Simulation summary

formula & space group & functional & result \\
\hline
CuPd4O8 & R3m & MACE-MPA-0 (machine-learned potential) & volume of the conventional unit cell (hexagonal axes, Z = 3) 501.4 Å³ \\
OsSbS & P2$_1$/c, #14 & DFT (r2SCAN) & volume of the conventional unit cell (12 atoms) 223.9 Å³; volume per atom 18.66 Å³ \\
KAlSeS & C2 & hybrid DFT (HSE06) & volume of the conventional unit cell (16 atoms) 469.8 Å³ \\
Hf3Te & I-4 & r²SCAN+rVV10 & volume of the conventional unit cell (Z = 8) 696.0 Å³; volume per atom 21.75 Å³ \\
ordered Ba$_{0.5}$Sr$_{0.5}$Zr$_{0.5}$Hf$_{0.5}$O$_3$ & Pmmm, #47 & DFT (PBEsol) & volume of the conventional unit cell 142.3 Å³; number of atoms in the cell 10 \\
CaBeSi$_2$As$_4$ & I$\bar{4}$, #82 & PET-MAD-S 1.6 (machine-learned potential) & volume of the conventional unit cell 365.3 Å³; number of formula units Z 2 \\
B$_4$SbP$_3$ & P$\bar{4}$3m, #215 & DFT (LDA) & volume of the conventional unit cell 101.6 Å³; number of formula units Z 1; volume per atom 12.70 Å³ \\
LuScS$_2$F$_2$ & Imma, #74 & r²SCAN+SOC & volume of the conventional unit cell 349.2 Å³; number of atoms in the cell 24 \\